Computed values

Within r2SCAN, TbZn₃As₃ (space group P6₃/mmc, hexagonal) is found to have a hole effective mass in the ab plane of 0.31 m0 and a c-axis hole effective mass of 0.70 m0.